DFT results

Formula, Space group, System, Functional, Remark, Formation enthalpy [eV]
Y6Zn5Sn, Immm, "neutral yttrium vacancy (next to 2 Sn, 6 Y and 6 Zn), 24-atom cell, chemical potentials of the pure elements", DFT-PBEsol, -, 2.13
ordered Ga0.5Al0.5P, C2, "neutral aluminum vacancy (site 1 of 4), 32-atom cell, chemical potentials of the pure elements", mBEEF, doubtful: it includes the strain energy of another functional's geometry, 5.66
Ba3Sr4O7, Immm, "neutral oxygen vacancy, under oxygen-rich conditions", DFT-r2SCAN, -, 6.41
Cd4SeTe3, Pc, "neutral Cd-on-Te antisite (site 3 of 3), 32-atom cell, from the pure elements", DFT-PBEsol, doubtful, 2.54
Pt2CuZn, R-3m, "neutral Cu vacancy, 36-atom cell, from the pure elements", BEEF-vdW, doubtful: it includes the strain energy of another functional's geometry, 0.71
FrPbCO3F, P-6m2, "neutral native fluorine interstitial, 28-atom cell, chemical potentials of the pure elements", r2SCAN+rVV10, -, -0.74
As2TeSe2, P21/c, "neutral Se vacancy, Se-rich", r2SCAN+rVV10, -, 1.00
Tb2Ir2Pb, C2/c, "neutral terbium vacancy, under terbium-rich conditions", DFT-r2SCAN, -, 3.33
nickel carbodiimide (NiCN2), Cmcm, "neutral carbon-on-nitrogen antisite defect, 32-atom cell, chemical potentials of the pure elements", DFT-PBEsol, -, 1.57
NbWS3Te, Pm, "neutral tungsten vacancy, 36-atom cell, chemical potentials of the pure elements", rev-vdW-DF2, doubtful: it includes the strain energy of another functional's geometry, 3.75
In2GaP2As, Cm, "neutral indium-on-gallium antisite defect (next to 1 As and 3 P), 36-atom cell, chemical potentials of the pure elements", DFT-r2SCAN, -, 0.12
Ca6MoO8, Fm-3m, "neutral Mo interstitial, 30-atom cell, from the pure elements", GAM, doubtful: it includes the strain energy of another functional's geometry, 3.76